{"compound": "PtNi3Ge4", "space_group": "Cmmm", "method": "PET-OMat-S (machine-learned potential)", "unit-cell volume (Z = 2) [Å³]": 223.7}
{"compound": "CrMn2Pd", "space_group": "Fm-3m, #225", "method": "LDA", "remark": "doubtful", "unit-cell volume [Å³]": 194.2, "number of formula units Z": 4, "volume per atom [Å³]": 12.14}
{"compound": "CoCrO6Pr2", "space_group": "R-3, #148", "method": "SevenNet-l3i5 (machine-learned potential)", "unit-cell volume (hexagonal axes) [Å³]": 359.8, "number of atoms in the cell": 30}
{"compound": "LaNi4Si", "space_group": "Cmmm", "method": "PBE", "unit-cell volume [Å³]": 174.0, "number of formula units Z": 2}